CaPb2I6 (R-3m, #166) | r2SCAN+rVV10 | conventional cell volume (hexagonal axes, 27 atoms) 1127 Å³ | volume per atom 41.74 Å³